Calculated properties

formula; space group; theory; result
NbZrSi₂Sb₂; P4mm, #99; PET-OMAD-S (machine-learned potential); "conventional cell volume 113.0 Å³; number of atoms in the cell 6; volume per atom 18.83 Å³"
MoBe2C2; P63/mmc; PBE; "volume of the conventional unit cell 81.20 Å³; number of atoms in the cell 10"